r²SCAN with HSE06 band edges run on Ba2CaWO6 in I4/m, Ca_W (remark: further charges may be stable) finished: number of unpaired electrons in the -1 charge state = 1, number of unpaired electrons in the -2 charge state = 0.00, number of unpaired electrons in the -4 charge state = 0.00
r2SCAN meta-GGA run on Li7AsO2 in Fd-3m finished: B_0 = 59 GPa